1. monoclinic Ac2Rb3S6Y (C2/m, No. 12): r2SCAN+rVV10 energy separation between the two highest valence bands 0.00 eV
2. monoclinic Cu2O7Sr4 (P21/c, No. 14): r2SCAN meta-GGA energy separation between the two highest valence bands 0.08 eV
3. rhombohedral C9H27Si3Sn (R32, No. 155): r2SCAN+rVV10 energy separation between the two highest valence bands 0.01 eV
4. triclinic AsHO5Sn (P-1, No. 2): r2SCAN meta-GGA energy separation between the two highest valence bands 0.23 eV
5. triclinic GaSSe (P1, No. 1): r2SCAN+rVV10 energy separation between the two highest valence bands 0.65 eV
6. orthorhombic AsBa2GaTe5 (Cmc21, No. 36): r2SCAN+rVV10 energy separation between the two highest valence bands 0.24 eV
7. C5H10ErNO8 (P21): r2SCAN+rVV10 energy separation between the two highest valence bands 0.00 eV
8. tetragonal I5InTl4 (I4/m, No. 87): r2SCAN+rVV10 energy separation between the two highest valence bands 0.57 eV
9. orthorhombic NaO6ScSe2 (Pnma, No. 62): r2SCAN meta-GGA energy separation between the two highest valence bands 0.22 eV
10. scheelite-type INaO4: r2SCAN meta-GGA energy separation between the two highest valence bands 0.00 eV
11. trigonal BaBiTl (P3m1, No. 156): r2SCAN+rVV10 energy separation between the two highest valence bands 0.82 eV
12. trigonal Mo2Se4Te2W (P3m1, No. 156): r2SCAN+rVV10 energy separation between the two highest valence bands 0.78 eV
13. rhombohedral O12Pm6Te (R-3, No. 148): r2SCAN meta-GGA energy separation between the two highest valence bands 0.00 eV
14. triclinic Ge4P4Ru (P1, No. 1): r2SCAN meta-GGA energy separation between the two highest valence bands 0.26 eV
15. tetragonal BBr17Cs4Zr6 (P-421m, No. 113): r2SCAN+rVV10 energy separation between the two highest valence bands 0.00 eV
16. triclinic C32H34 (P-1, No. 2): r2SCAN+rVV10 energy separation between the two highest valence bands 0.23 eV
17. Na2Tl3AgCl6 (C2/m): r2SCAN+rVV10 energy separation between the two highest valence bands 0.03 eV
18. orthorhombic O3Zr2 (Pnma, No. 62): r2SCAN meta-GGA energy separation between the two highest valence bands 0.06 eV
19. monoclinic O5PbSiZr (C2/c, No. 15): r2SCAN meta-GGA energy separation between the two highest valence bands 0.58 eV
20. triclinic C11H11NO3S (P-1, No. 2): r2SCAN+rVV10 energy separation between the two highest valence bands 0.30 eV
21. half-Heusler BiNiY: r2SCAN meta-GGA energy separation between the two highest valence bands 0.00 eV
22. monoclinic BiNdS4Tl2 (P2/m, No. 10): r2SCAN+rVV10 energy separation between the two highest valence bands 1.06 eV
23. rhombohedral Br6K2LiSb (R-3, No. 148): r2SCAN+rVV10 energy separation between the two highest valence bands 0.81 eV
24. monoclinic CaCl8Mg2Sn (P2/m, No. 10): r2SCAN+rVV10 energy separation between the two highest valence bands 1.46 eV
25. chloraluminite (AlCl3·6H2O): r2SCAN+rVV10 energy separation between the two highest valence bands 0.08 eV
26. triclinic C24H28N2 (P-1, No. 2): r2SCAN+rVV10 energy separation between the two highest valence bands 0.40 eV
27. orthorhombic C3H3Cu3I3N3 (Pnma, No. 62): r2SCAN+rVV10 energy separation between the two highest valence bands 0.00 eV
28. orthorhombic Br3FK2Mg (Immm, No. 71): r2SCAN+rVV10 energy separation between the two highest valence bands 0.05 eV
29. benitoite-type BaO9Si3Ti: r2SCAN meta-GGA energy separation between the two highest valence bands 0.10 eV
30. monoclinic C2H2KN5O2 (P21/c, No. 14): r2SCAN+rVV10 energy separation between the two highest valence bands 0.00 eV
31. tetragonal F6Na2Pb (P42/mnm, No. 136): r2SCAN meta-GGA energy separation between the two highest valence bands 0.00 eV
32. monoclinic Cl11Hg5K (C2/m, No. 12): r2SCAN+rVV10 energy separation between the two highest valence bands 0.01 eV